{"formula": "Ca2PtSnO6", "sg": "#14", "case": "electrons as charge carriers", "xc": "HSE06 + spin-orbit coupling", "S at carrier concentration 1e+18 cm⁻³ and T = 600 K [μV K⁻¹]": -685, "S at carrier concentration 1e+19 cm⁻³ and T = 600 K [μV K⁻¹]": -487, "S at carrier concentration 1e+20 cm⁻³ and T = 600 K [μV K⁻¹]": -292, "S at carrier concentration 1e+21 cm⁻³ and T = 600 K [μV K⁻¹]": -117}
{"formula": "Sr3Ga3SbSi2O14", "sg": "#150", "case": "electrons as charge carriers", "xc": "r²SCAN + spin-orbit coupling", "S at carrier concentration 1e+18 cm⁻³ and T = 600 K [μV K⁻¹]": -479, "S at carrier concentration 1e+19 cm⁻³ and T = 600 K [μV K⁻¹]": -284, "S at carrier concentration 1e+20 cm⁻³ and T = 600 K [μV K⁻¹]": -114}
{"formula": "Y3Au3Sb4", "sg": "#220", "case": "holes", "xc": "r²SCAN + spin-orbit coupling", "remark": "The undoped crystal's own electrons and holes change the coefficient by 10 μV/K or more up to 10¹⁸ per cm³ at 600 K and up to 10¹⁹ at 900 K, and the second set's often at heavier doping and lower temperature too. Those values, of which some even have their sign reversed, hang on the gap, and on giving electrons and holes the same relaxation time. r2SCAN usually makes a gap too narrow. HSE06 gives these bands a gap of 0.86 eV", "S at carrier concentration 1e+18 cm⁻³ and T = 600 K [μV K⁻¹]": 569, "S at carrier concentration 1e+19 cm⁻³ and T = 600 K [μV K⁻¹]": 515, "S at carrier concentration 1e+20 cm⁻³ and T = 600 K [μV K⁻¹]": 320, "S at carrier concentration 1e+21 cm⁻³ and T = 600 K [μV K⁻¹]": 130}
{"formula": "AlVO4", "sg": "#12", "case": "holes", "xc": "r²SCAN + spin-orbit coupling", "S at carrier concentration 1e+18 cm⁻³ and T = 600 K [μV K⁻¹]": 837, "S at carrier concentration 1e+19 cm⁻³ and T = 600 K [μV K⁻¹]": 638, "S at carrier concentration 1e+20 cm⁻³ and T = 600 K [μV K⁻¹]": 440, "S at carrier concentration 1e+21 cm⁻³ and T = 600 K [μV K⁻¹]": 243}
{"formula": "zircon-type SmAsO4", "case": "holes", "xc": "HSE06", "S at carrier concentration 1e+18 cm⁻³ and T = 600 K [μV K⁻¹]": 844, "S at carrier concentration 1e+19 cm⁻³ and T = 600 K [μV K⁻¹]": 646, "S at carrier concentration 1e+20 cm⁻³ and T = 600 K [μV K⁻¹]": 448, "S at carrier concentration 1e+21 cm⁻³ and T = 600 K [μV K⁻¹]": 250}
{"formula": "Sr3ScRhO6", "sg": "#167", "case": "holes", "xc": "r²SCAN + spin-orbit coupling", "S at carrier concentration 1e+18 cm⁻³ and T = 600 K [μV K⁻¹]": 781, "S at carrier concentration 1e+19 cm⁻³ and T = 600 K [μV K⁻¹]": 583, "S at carrier concentration 1e+20 cm⁻³ and T = 600 K [μV K⁻¹]": 386, "S at carrier concentration 1e+21 cm⁻³ and T = 600 K [μV K⁻¹]": 193}
{"formula": "Ca2WO5", "sg": "#14", "case": "electrons as charge carriers", "xc": "HSE06 + spin-orbit coupling", "S at carrier concentration 1e+18 cm⁻³ and T = 600 K [μV K⁻¹]": -772, "S at carrier concentration 1e+19 cm⁻³ and T = 600 K [μV K⁻¹]": -573, "S at carrier concentration 1e+20 cm⁻³ and T = 600 K [μV K⁻¹]": -376, "S at carrier concentration 1e+21 cm⁻³ and T = 600 K [μV K⁻¹]": -182}
{"formula": "RbAlF4", "sg": "P4/mmm", "case": "holes", "xc": "r²SCAN + spin-orbit coupling", "remark": "The holes are so heavy that they may hop rather than move in bands, which the calculation assumes", "S at carrier concentration 1e+18 cm⁻³ and T = 600 K [μV K⁻¹]": 874, "S at carrier concentration 1e+19 cm⁻³ and T = 600 K [μV K⁻¹]": 676, "S at carrier concentration 1e+20 cm⁻³ and T = 600 K [μV K⁻¹]": 477, "S at carrier concentration 1e+21 cm⁻³ and T = 600 K [μV K⁻¹]": 280}
{"formula": "Ag3Hg2In3Te8", "sg": "#81", "case": "holes", "xc": "r²SCAN + spin-orbit coupling", "remark": "The undoped crystal's own electrons and holes change the coefficient by 10 μV/K or more up to 10¹⁸ per cm³ at 300 K, up to 10¹⁹ at 600 K and up to 10¹⁹ at 900 K, and the second set's often at heavier doping and lower temperature too. Those values, of which some even have their sign reversed, hang on the gap, and on giving electrons and holes the same relaxation time. r2SCAN usually makes a gap too narrow. HSE06 gives these bands a gap of 0.48 eV", "S at carrier concentration 1e+18 cm⁻³ and T = 600 K [μV K⁻¹]": -61, "S at carrier concentration 1e+19 cm⁻³ and T = 600 K [μV K⁻¹]": 241, "S at carrier concentration 1e+20 cm⁻³ and T = 600 K [μV K⁻¹]": 165, "S at carrier concentration 1e+21 cm⁻³ and T = 600 K [μV K⁻¹]": 57}
{"formula": "Ba2SrWO6", "sg": "#148", "case": "electrons as charge carriers", "xc": "r²SCAN + spin-orbit coupling", "S at carrier concentration 1e+18 cm⁻³ and T = 600 K [μV K⁻¹]": -685, "S at carrier concentration 1e+19 cm⁻³ and T = 600 K [μV K⁻¹]": -486, "S at carrier concentration 1e+20 cm⁻³ and T = 600 K [μV K⁻¹]": -291, "S at carrier concentration 1e+21 cm⁻³ and T = 600 K [μV K⁻¹]": -119}
{"formula": "SrSc2O4", "sg": "#62", "case": "electrons as charge carriers", "xc": "r²SCAN + spin-orbit coupling", "S at carrier concentration 1e+18 cm⁻³ and T = 600 K [μV K⁻¹]": -584, "S at carrier concentration 1e+19 cm⁻³ and T = 600 K [μV K⁻¹]": -387, "S at carrier concentration 1e+20 cm⁻³ and T = 600 K [μV K⁻¹]": -199, "S at carrier concentration 1e+21 cm⁻³ and T = 600 K [μV K⁻¹]": -61}
{"formula": "Mg2ScNbN4", "sg": "#10", "case": "holes", "xc": "HSE06 + spin-orbit coupling", "S at carrier concentration 1e+18 cm⁻³ and T = 600 K [μV K⁻¹]": 641, "S at carrier concentration 1e+19 cm⁻³ and T = 600 K [μV K⁻¹]": 444, "S at carrier concentration 1e+20 cm⁻³ and T = 600 K [μV K⁻¹]": 264, "S at carrier concentration 1e+21 cm⁻³ and T = 600 K [μV K⁻¹]": 123}
{"formula": "BaYCuS3", "sg": "Cmcm", "case": "holes", "xc": "r²SCAN + spin-orbit coupling", "S at carrier concentration 1e+18 cm⁻³ and T = 600 K [μV K⁻¹]": 654, "S at carrier concentration 1e+19 cm⁻³ and T = 600 K [μV K⁻¹]": 457, "S at carrier concentration 1e+20 cm⁻³ and T = 600 K [μV K⁻¹]": 271, "S at carrier concentration 1e+21 cm⁻³ and T = 600 K [μV K⁻¹]": 122}
{"formula": "Bi2WO6", "sg": "#12", "case": "holes", "xc": "r²SCAN + spin-orbit coupling", "S at carrier concentration 1e+18 cm⁻³ and T = 600 K [μV K⁻¹]": 735, "S at carrier concentration 1e+19 cm⁻³ and T = 600 K [μV K⁻¹]": 537, "S at carrier concentration 1e+20 cm⁻³ and T = 600 K [μV K⁻¹]": 339, "S at carrier concentration 1e+21 cm⁻³ and T = 600 K [μV K⁻¹]": 144}
{"formula": "RbNaMgP2O7", "sg": "Cmc21", "case": "electrons", "xc": "r²SCAN + spin-orbit coupling", "S at carrier concentration 1e+18 cm⁻³ and T = 600 K [μV K⁻¹]": -509, "S at carrier concentration 1e+19 cm⁻³ and T = 600 K [μV K⁻¹]": -313, "S at carrier concentration 1e+20 cm⁻³ and T = 600 K [μV K⁻¹]": -135}
{"formula": "BaPtSi", "sg": "#198", "case": "holes", "xc": "HSE06 + spin-orbit coupling", "S at carrier concentration 1e+18 cm⁻³ and T = 600 K [μV K⁻¹]": 13, "S at carrier concentration 1e+19 cm⁻³ and T = 600 K [μV K⁻¹]": 13, "S at carrier concentration 1e+20 cm⁻³ and T = 600 K [μV K⁻¹]": 13, "S at carrier concentration 1e+21 cm⁻³ and T = 600 K [μV K⁻¹]": 13}
{"formula": "TlHPO3", "sg": "#14", "case": "electrons as charge carriers", "xc": "r²SCAN + spin-orbit coupling", "S at carrier concentration 1e+18 cm⁻³ and T = 600 K [μV K⁻¹]": -672, "S at carrier concentration 1e+19 cm⁻³ and T = 600 K [μV K⁻¹]": -474, "S at carrier concentration 1e+20 cm⁻³ and T = 600 K [μV K⁻¹]": -279, "S at carrier concentration 1e+21 cm⁻³ and T = 600 K [μV K⁻¹]": -107}
{"formula": "Zn2(BO3)(OH)", "sg": "#4", "case": "holes", "xc": "HSE06 + spin-orbit coupling", "S at carrier concentration 1e+18 cm⁻³ and T = 600 K [μV K⁻¹]": 789, "S at carrier concentration 1e+19 cm⁻³ and T = 600 K [μV K⁻¹]": 591, "S at carrier concentration 1e+20 cm⁻³ and T = 600 K [μV K⁻¹]": 392, "S at carrier concentration 1e+21 cm⁻³ and T = 600 K [μV K⁻¹]": 194}
{"formula": "HfZr3O8", "sg": "#1", "case": "holes", "xc": "r²SCAN + spin-orbit coupling", "S at carrier concentration 1e+18 cm⁻³ and T = 600 K [μV K⁻¹]": 759, "S at carrier concentration 1e+19 cm⁻³ and T = 600 K [μV K⁻¹]": 561, "S at carrier concentration 1e+20 cm⁻³ and T = 600 K [μV K⁻¹]": 366, "S at carrier concentration 1e+21 cm⁻³ and T = 600 K [μV K⁻¹]": 193}
{"formula": "Bi2Ge3Te6", "sg": "#160", "case": "holes", "xc": "HSE06 + spin-orbit coupling", "S at carrier concentration 1e+18 cm⁻³ and T = 600 K [μV K⁻¹]": -19, "S at carrier concentration 1e+20 cm⁻³ and T = 600 K [μV K⁻¹]": 26, "S at carrier concentration 1e+21 cm⁻³ and T = 600 K [μV K⁻¹]": 19}
{"formula": "MgCd3Te4", "sg": "#215", "case": "holes", "xc": "r²SCAN + spin-orbit coupling", "S at carrier concentration 1e+18 cm⁻³ and T = 600 K [μV K⁻¹]": 588, "S at carrier concentration 1e+19 cm⁻³ and T = 600 K [μV K⁻¹]": 391, "S at carrier concentration 1e+20 cm⁻³ and T = 600 K [μV K⁻¹]": 203, "S at carrier concentration 1e+21 cm⁻³ and T = 600 K [μV K⁻¹]": 74}
{"formula": "TiNbSbO6", "sg": "#2", "case": "electrons as charge carriers", "xc": "HSE06 + spin-orbit coupling", "S at carrier concentration 1e+18 cm⁻³ and T = 600 K [μV K⁻¹]": -815, "S at carrier concentration 1e+19 cm⁻³ and T = 600 K [μV K⁻¹]": -616, "S at carrier concentration 1e+20 cm⁻³ and T = 600 K [μV K⁻¹]": -418, "S at carrier concentration 1e+21 cm⁻³ and T = 600 K [μV K⁻¹]": -218}
{"formula": "HoBi2O4Cl", "sg": "#123", "case": "holes", "xc": "HSE06", "S at carrier concentration 1e+18 cm⁻³ and T = 600 K [μV K⁻¹]": 665, "S at carrier concentration 1e+19 cm⁻³ and T = 600 K [μV K⁻¹]": 467, "S at carrier concentration 1e+20 cm⁻³ and T = 600 K [μV K⁻¹]": 275, "S at carrier concentration 1e+21 cm⁻³ and T = 600 K [μV K⁻¹]": 123}
{"formula": "Ba2SrTi3O9", "sg": "#35", "case": "electrons as charge carriers", "xc": "HSE06 + spin-orbit coupling", "S at carrier concentration 1e+18 cm⁻³ and T = 600 K [μV K⁻¹]": -610, "S at carrier concentration 1e+19 cm⁻³ and T = 600 K [μV K⁻¹]": -413, "S at carrier concentration 1e+20 cm⁻³ and T = 600 K [μV K⁻¹]": -223, "S at carrier concentration 1e+21 cm⁻³ and T = 600 K [μV K⁻¹]": -74}
{"formula": "InP3", "sg": "#166", "case": "holes", "xc": "r²SCAN + spin-orbit coupling", "remark": "The undoped crystal's own electrons and holes change the coefficient by 10 μV/K or more up to 10²¹ per cm³ at 300 K, up to 10²¹ at 600 K and up to 10²¹ at 900 K, and the second set's often at heavier doping and lower temperature too. Those values hang on the overlap, and on giving electrons and holes the same relaxation time. r2SCAN can close a real gap. HSE06 gives these bands no gap", "S at carrier concentration 1e+18 cm⁻³ and T = 600 K [μV K⁻¹]": 23, "S at carrier concentration 1e+19 cm⁻³ and T = 600 K [μV K⁻¹]": 23, "S at carrier concentration 1e+20 cm⁻³ and T = 600 K [μV K⁻¹]": 28, "S at carrier concentration 1e+21 cm⁻³ and T = 600 K [μV K⁻¹]": 43}
{"formula": "Na2Cd(SO4)2", "sg": "C2/c", "case": "holes", "xc": "HSE06 + spin-orbit coupling", "S at carrier concentration 1e+18 cm⁻³ and T = 600 K [μV K⁻¹]": 755, "S at carrier concentration 1e+19 cm⁻³ and T = 600 K [μV K⁻¹]": 557, "S at carrier concentration 1e+20 cm⁻³ and T = 600 K [μV K⁻¹]": 358, "S at carrier concentration 1e+21 cm⁻³ and T = 600 K [μV K⁻¹]": 161}
{"formula": "La3CuSnS7", "sg": "P63", "case": "holes", "xc": "r²SCAN + spin-orbit coupling", "S at carrier concentration 1e+18 cm⁻³ and T = 600 K [μV K⁻¹]": 690, "S at carrier concentration 1e+19 cm⁻³ and T = 600 K [μV K⁻¹]": 491, "S at carrier concentration 1e+20 cm⁻³ and T = 600 K [μV K⁻¹]": 294, "S at carrier concentration 1e+21 cm⁻³ and T = 600 K [μV K⁻¹]": 103}
{"formula": "Ca2AsI", "sg": "#166", "case": "electrons as charge carriers", "xc": "r²SCAN + spin-orbit coupling", "S at carrier concentration 1e+18 cm⁻³ and T = 600 K [μV K⁻¹]": -598, "S at carrier concentration 1e+19 cm⁻³ and T = 600 K [μV K⁻¹]": -400, "S at carrier concentration 1e+20 cm⁻³ and T = 600 K [μV K⁻¹]": -210, "S at carrier concentration 1e+21 cm⁻³ and T = 600 K [μV K⁻¹]": -68}
{"formula": "SrAg2MgF6", "sg": "#14", "case": "electrons as charge carriers", "xc": "r²SCAN + spin-orbit coupling", "S at carrier concentration 1e+18 cm⁻³ and T = 600 K [μV K⁻¹]": -499, "S at carrier concentration 1e+19 cm⁻³ and T = 600 K [μV K⁻¹]": -303, "S at carrier concentration 1e+20 cm⁻³ and T = 600 K [μV K⁻¹]": -128}
{"formula": "CaPtTeO6", "sg": "P312", "case": "holes", "xc": "r²SCAN + spin-orbit coupling", "remark": "The holes are so heavy that they may hop rather than move in bands, which the calculation assumes", "S at carrier concentration 1e+18 cm⁻³ and T = 600 K [μV K⁻¹]": 847, "S at carrier concentration 1e+19 cm⁻³ and T = 600 K [μV K⁻¹]": 649, "S at carrier concentration 1e+20 cm⁻³ and T = 600 K [μV K⁻¹]": 450, "S at carrier concentration 1e+21 cm⁻³ and T = 600 K [μV K⁻¹]": 250}
{"formula": "ZnP4", "sg": "#92", "case": "electrons as charge carriers", "xc": "r²SCAN + spin-orbit coupling", "remark": "The undoped crystal's own electrons and holes change the coefficient by 10 μV/K or more up to 10¹⁸ per cm³ at 900 K, and the second set's often at heavier doping and lower temperature too. Those values hang on the gap, and on giving electrons and holes the same relaxation time. r2SCAN usually makes a gap too narrow. HSE06 gives these bands a gap of 1.55 eV", "S at carrier concentration 1e+18 cm⁻³ and T = 600 K [μV K⁻¹]": -714, "S at carrier concentration 1e+19 cm⁻³ and T = 600 K [μV K⁻¹]": -516, "S at carrier concentration 1e+20 cm⁻³ and T = 600 K [μV K⁻¹]": -320, "S at carrier concentration 1e+21 cm⁻³ and T = 600 K [μV K⁻¹]": -141}
{"formula": "BiTeS", "sg": "#12", "case": "holes", "xc": "r²SCAN + spin-orbit coupling", "remark": "The undoped crystal's own electrons and holes change the coefficient by 10 μV/K or more up to 10²⁰ per cm³ at 300 K, up to 10²⁰ at 600 K and up to 10²¹ at 900 K, and the second set's often at heavier doping and lower temperature too. Those values, of which some even have their sign reversed, hang on the overlap, and on giving electrons and holes the same relaxation time. r2SCAN can close a real gap. HSE06 gives these bands no gap", "S at carrier concentration 1e+18 cm⁻³ and T = 600 K [μV K⁻¹]": -111, "S at carrier concentration 1e+19 cm⁻³ and T = 600 K [μV K⁻¹]": -109, "S at carrier concentration 1e+20 cm⁻³ and T = 600 K [μV K⁻¹]": -85, "S at carrier concentration 1e+21 cm⁻³ and T = 600 K [μV K⁻¹]": 39}